Simulation summary

Task: estimate the DFT-PBEsol result for monoclinic GaAl₃N₃P [Pm, No. 6].
Answer: unit cell volume 101.8 Å³ and number of formula units Z 1

Task: estimate the rMS-RPBEl result for rhombohedral Au₆As₂O₆SeS [R3, No. 146].
Answer: volume of the unit cell (hexagonal axes) 993.5 Å³ and number of atoms in the cell 48

Task: estimate the hybrid DFT (HSE06) result for tetragonal K₅PS [P4/mmm, No. 123].
Answer: cell volume 227.6 Å³ and number of formula units Z 1

Task: estimate the DFT (r2SCAN) result for orthorhombic ScZr₂Ag₃Al₃ [Amm2, No. 38].
Answer: volume of the conventional unit cell (18 atoms) 336.8 Å³

Q: What does DFT-PBEsol give for Ca2Hf7O16 [R-3]?
A: The cell volume V (hexagonal axes, 75 atoms) is 896.3 Å³.

Task: estimate the DFT (r2SCAN) result for BaIr2Ga5 [Immm].
Answer: unit cell volume 329.1 Å³ and number of atoms in the cell 16

Q: What does DFT-PBEsol give for trigonal TiMo₅Al₂C₄ [P3m1, No. 156]?
A: The unit cell volume (12 atoms) is 146.2 Å³ and the volume per atom is 12.19 Å³.

Q: What does DFT (r2SCAN) give for orthorhombic GdPtAu [Pnma, No. 62]?
A: The volume of the unit cell (12 atoms) is 250.2 Å³.

Q: What does DFT-PBEsol give for monoclinic ZnMg₂S₂Se [C2, No. 5]?
A: The volume of the unit cell (12 atoms) is 222.1 Å³.

Task: estimate the r2SCAN+rVV10 result for rhombohedral ZnSnBiSb [R3m, No. 160].
Answer: volume of the conventional unit cell (hexagonal axes, Z = 3) 389.9 Å³

Q: What does DFT (r2SCAN) give for rhombohedral LiNiFe₄O₈ [R3m, No. 160]?
A: The cell volume V (hexagonal axes, Z = 3) is 428.4 Å³ and the volume per atom is 10.20 Å³.

Task: estimate the SCAN result for Ti2CSi [P63/mmc].
Answer: volume of the conventional unit cell (Z = 2) 102.6 Å³ and volume per atom 12.83 Å³

Task: estimate the r2SCAN+D3(BJ)-ATM result for In3Al2Ga2P2As5 [Cm].
Answer: unit-cell volume (Z = 2) 674.6 Å³

Task: estimate the DFT-PBE result for post-perovskite NaIrO₃.
Answer: unit-cell volume (Z = 4) 233.2 Å³

Task: estimate the DFT (r2SCAN) result for trigonal Ti₃TaAl₂C₂ [P3m1, No. 156].
Answer: unit cell volume 111.4 Å³, number of atoms in the cell 8 and volume per atom 13.92 Å³

Task: estimate the DFT (r2SCAN) result for triclinic Ta₂As₃P [P1, No. 1].
Answer: cell volume V (6 atoms) 104.8 Å³

Task: estimate the DFT (r2SCAN) result for CaIrZnGe2 [I-4m2].
Answer: cell volume (Z = 2) 181.7 Å³

Task: estimate the r2SCAN+D3(BJ) result for Mg2PI [R3m].
Answer: volume of the conventional unit cell (hexagonal axes) 352.9 Å³, number of atoms in the cell 12 and volume per atom 29.41 Å³

Task: estimate the hybrid DFT (HSE06) result for monoclinic ZrMo₂O₈ [C2/c, No. 15].
Answer: cell volume (Z = 4) 576.4 Å³ and volume per atom 13.10 Å³

Task: estimate the GFN1-xTB (tight binding) result for monoclinic ScB₃N₄ [Cm, No. 8].
Answer: conventional cell volume (16 atoms) 144.5 Å³

Q: What does r2SCAN+rVV10 give for orthorhombic BaPb₃Te₄ [Cmmm, No. 65]?
A: The unit-cell volume (16 atoms) is 583.4 Å³ and the volume per atom is 36.46 Å³.

Task: estimate the DFT (r2SCAN) result for triclinic Rb₈Sr₆Lu₆SnTe₇O₄₂ [P1̄, No. 2].
Answer: volume of the conventional unit cell (Z = 1) 966.7 Å³ and volume per atom 13.81 Å³

Q: What does DFT (r2SCAN) give for trigonal YAgMo₂O₈ [P3̄m1, No. 164]?
A: The volume of the unit cell (Z = 1) is 201.3 Å³.

Task: estimate the r2SCAN+rVV10 result for KSnAsTe3 [P21/m].
Answer: unit cell volume 407.6 Å³ and number of formula units Z 2

Task: estimate the SevenNet-l3i5 (machine-learned potential) result for CoAuSi2 [Pmn21].
Answer: cell volume V (8 atoms) 118.1 Å³ and volume per atom 14.76 Å³

Q: What does DFT (r2SCAN) give for rhombohedral Mg₄PtCu₂ [R3̄m, No. 166]?
A: The cell volume (hexagonal axes) is 358.5 Å³ and the number of formula units Z is 3.

Task: estimate the DFT (r2SCAN) result for cubic Sr₃CaO₄ [Pm3̄m, No. 221].
Answer: unit cell volume 131.2 Å³ and number of atoms in the cell 8

Q: What does DFT-PBEsol give for CoRh3Ni4Cu6 [Pm]?
A: The unit cell volume (Z = 1) is 163.0 Å³.

Q: What does DFT (LDA) give for hexagonal VSSe [P6₃mc, No. 186] (remark: doubtful)?
A: The cell volume is 102.2 Å³ and the number of atoms in the cell is 6.

Task: estimate the DFT (r2SCAN) result for Fe3Te4 [Fd-3m].
Answer: cell volume V 1409 Å³, number of atoms in the cell 56 and volume per atom 25.16 Å³

Q: What does r2SCAN+SOC give for rhombohedral Ge₃Pb₃C₂ [R3m, No. 160]?
A: The cell volume (hexagonal axes) is 519.6 Å³, the number of formula units Z is 3 and the volume per atom is 21.65 Å³.

Q: What does DFT (r2SCAN) give for orthorhombic Mn₃Cu₂Zn₃ [Immm, No. 71]?
A: The unit cell volume (Z = 2) is 217.7 Å³.